Sr$_{4}$Zr$_{3}$TiO$_{12}$ (P$\bar{1}$, #2), Al atom occupying a Ti lattice site (Al$_\text{Ti}$), under the most favorable growth conditions for the defect by r2SCAN with HSE06 band edges (remark: further charges may be stable) => ΔE$_{f}$(q = -1) with the Fermi energy at the VBM 2.15 eV
orthorhombic Al$_{2}$Mo$_{3}$O$_{12}$, C atom occupying an O lattice site (C$_\text{O}$), Wyckoff position 8d at (0.02, 0.18, 0.42) by HSE06 (remark: further charges may be stable) => (+1/0) donor level above the valence band 3.48 eV, (+1/0) donor level below the conduction band 1.80 eV, (0/−1) acceptor level above the valence band 3.50 eV, (0/−1) acceptor level below the conduction band 1.79 eV, (−1/−2) double acceptor level above the valence band 4.83 eV, (−1/−2) double acceptor level below the conduction band 0.45 eV
CoNiSi2 (P21) by LAK (remark: doubtful: it includes the strain energy of another functional's geometry) => heat of formation -0.27 eV atom⁻¹
LuMn2Ge2 (I4/mmm) by r2SCAN => Lu 5d projected DOS at the Fermi level (states/eV per Lu atom) 0.51, Lu 4f projected DOS at the Fermi level (states/eV per Lu atom) 0.003, Mn 3d projected DOS at the Fermi level (states/eV per Mn atom) 0.95, Ge 4s projected DOS at the Fermi level (states/eV per Ge atom) 0.019, Ge 4p projected DOS at the Fermi level (states/eV per Ge atom) 0.18
SrAuIn$_{4}$ (Pmma, #51) by r2SCAN => spectral width of the hyperbolic regime 0.00 eV, interband ε$_{2}$ averaged over 800–2500 nm 56
SrBe$_{2}$N$_{2}$ (I4/mcm, #140), native Sr interstitial (Sr$_\text{i}$), under the most favorable growth conditions for the defect by r2SCAN with HSE06 band edges => ΔE$_{f}$(q = +2) with the Fermi energy at the VBM 0.84 eV, ΔE$_{f}$(q = +1) with the Fermi energy at the VBM 3.35 eV, ΔE$_{f}$(q = 0) with the Fermi energy at the VBM 6.30 eV, ΔE$_{f}$(q = -1) with the Fermi energy at the VBM 9.79 eV
In–Zn–Ga–O glass (20 at.% In, 12.8 at.% Zn, 9.8 at.% Ga and 57.4 at.% O) by r2SCAN+rVV10 (remark: a learned potential made the glass) => harmonic heat capacity at 500 K 0.479 kJ/(kg K), harmonic heat capacity at 600 K 0.492 kJ/(kg K)
ScNi$_{2}$Sn (P6$_{3}$/mmc, #194) by r2SCAN => interband contribution to ε$_{2}$ at 3 eV 15, interband contribution to ε$_{2}$ at 5 eV 12
Zn$_{3}$PI$_{3}$ (Pm, #6), uniaxial [100] strain of -3.6% by r2SCAN+D4 => strain energy 8.178 meV per atom, axial stress under uniaxial loading (tensile positive) -2.495 GPa
La$_{2}$Ag$_{3}$Zn (Pmm2, #25) by r2SCAN => interband contribution to ε$_{2}$ at 3 eV 5.5, interband contribution to ε$_{2}$ at 5 eV 5.4
ScMnF5 (C2/c) by HSE06 => unit-cell edge length a 8.883 Å, unit-cell parameter b 6.506 Å, unit-cell edge length c 7.787 Å
Ti$_{2}$Nb$_{3}$Fe (R$\bar{3}$m, #166) by AM05 => calculated VBM–CBM gap 0.00 eV
HfGeAs (001) surface (P4/nmm, #129) by r2SCAN => vacuum work function 5.13 eV
Ca3Co3N5 (P-1) by r2SCAN => average Bader volume per Ca atom 12.5 Å3, average Bader volume per Co atom 10.0 Å3, average Bader volume per N atom 14.7 Å3
MgHfF$_{6}$ (R$\bar{3}$, #148) by PBEsol => calculated density 4.162 g/cc, average nearest-neighbor distance ⟨d$_{NN}$⟩ 1.988 Å, unit-cell edge length a 5.632 Å, unit-cell edge length c 13.80 Å, average Hf-site bond length (6 nearest neighbors) 1.998 Å
TiNb$_{3}$C$_{4}$ (Pm$\bar{3}$m, #221) by PBEsol (remark: without LO-TO splitting) => maximum zone-center phonon frequency (no LO-TO splitting) 616 1/cm
Ni$_{2}$GeSi (P2$_{1}$/m, #11) by r2SCAN (remark: metallic, and in good metals electrons carry most of the heat) => Wiedemann–Franz electronic thermal conductivity at room temperature 70 W/(m·K), K/G 2.06, longitudinal speed of sound 6.11 km s⁻¹, S-wave velocity V$_{S}$ 3.32 km s⁻¹, average sound velocity 3.70 km s⁻¹, Debye temperature T$_{D}$ 473 K, glass limit of κ$_{lat}$ 1.3 W/(m·K)
SrCaV(PO$_{4}$)$_{2}$ (P$\bar{1}$, #2) by r2SCAN+U => band gap pressure coefficient 21.9 meV/GPa, calculated slope of E$_{g}$ versus the natural logarithm of volume -1.75 eV, calculated derivative of the smallest direct gap with respect to ln V -1.81 eV, d ln M/d ln V 0.12, bulk modulus (K) 80.1 GPa
Ca$_{2}$(PO$_{4}$)Cl (Pbcm, #57), positive charge carriers (holes) by HSE06+SOC => Seebeck coefficient S at room temperature and doping concentration 1e+18 cm⁻³ 696 μV/K, Seebeck coefficient S at room temperature and doping concentration 1e+19 cm⁻³ 497 μV/K, Seebeck coefficient S at room temperature and doping concentration 1e+20 cm⁻³ 300 μV/K, Seebeck coefficient S at room temperature and doping concentration 1e+21 cm⁻³ 110 μV/K
junction between GaSb and In$_{0.25}$Ga$_{0.75}$As$_{0.375}$Sb$_{0.625}$, strained to GaSb (110) by HSE06+SOC => conduction band offset of In$_{0.25}$Ga$_{0.75}$As$_{0.375}$Sb$_{0.625}$ with respect to GaSb -0.490 eV, valence band offset of GaSb with respect to In$_{0.25}$Ga$_{0.75}$As$_{0.375}$Sb$_{0.625}$ 0.130 eV, calculated band gap of GaSb 0.593 eV, calculated band gap of In$_{0.25}$Ga$_{0.75}$As$_{0.375}$Sb$_{0.625}$ 0.233 eV
C$_{15}$H$_{12}$N$_{2}$O$_{2}$ (P$\bar{1}$, #2) by r2SCAN+rVV10 => energy above the convex hull 192 meV per atom, atomisation energy per atom 5.26 eV atom⁻¹, calculated density 1.43 g/cc
CuScSe$_{2}$ (P3m1, #156) by r2SCAN shifted to the HSE06 gap => calculated E$_{onset}$ − E$_{g}$ 0.69 eV, direct-transition absorption onset at α = 10 × 10⁴ cm⁻¹ 2.40 eV, optical absorption coefficient for vertical transitions at a wavelength of 589 nm 0.00 per μm, limiting efficiency of a 0.5-micrometre-thick solar cell based on the direct absorption spectrum 11.0 %
La$_{2}$Cu$_{2}$Zn (C2/c, #15) by r2SCAN => real relative permittivity (n² − k²) at 633 nm -12, Im(ε) at 633 nm 17
Sr$_{3}$P$_{14}$ (100) surface (P2$_{1}$/c, #14) by r2SCAN => E$_{surf}$ 0.34 J m⁻²